* Co₂YSiP (I4mm, tetragonal): r²SCAN magnetic polarization J 0.21 T, spin polarization at the Fermi level 15 %
* Ba3B2S6 (C2/c): r2SCAN+rVV10 mean Ba on-site force constant 73 N/m, mean B on-site force constant 286 N/m, mean S on-site force constant 149 N/m
* alpha-Nb₂C (Pnma, orthorhombic): r²SCAN per-atom electron population of the occupied Nb(4d) states 4.0, normalized first moment of the occupied Nb 4d projected density of states about EF -2.55 eV, per-atom electron population of the occupied C(2p) states 3.2, normalized first moment of the occupied C 2p projected density of states about EF -4.18 eV
* Hg₂Zr₆O (Fm-3m, cubic), (100) surface plane: r²SCAN surface formation energy 1.6 J/m2
* AuNa₂KO₂ (Pnnm, orthorhombic): HSE theoretical Eg^dir 3.61 eV, theoretical band-gap energy (incl. SOC) 3.47 eV
* AlRu₂Y₂ (Immm, orthorhombic): r²SCAN intensity reflection coefficient at 450 nm 52 %, intensity reflection coefficient at 550 nm 50 %, intensity reflection coefficient at 633 nm 51 %, intensity reflection coefficient at 650 nm 51 %
* P-4m2 InGaAs2(100) [zincblende (110)] on P63/mmc CaIn2P2(10-10): r2SCAN+rVV10 with HSE06 band edges ΔEv (film relative to the substrate) -1.21 eV, ΔEc (film relative to the substrate) -1.79 eV
* WIr2Pt (Ama2): r²SCAN W 5d PDOS at EF (states/eV/W atom) 0.60, Ir 5d PDOS at EF (states/eV/Ir atom) 0.63, Pt 5d PDOS at EF (states/eV/Pt atom) 0.48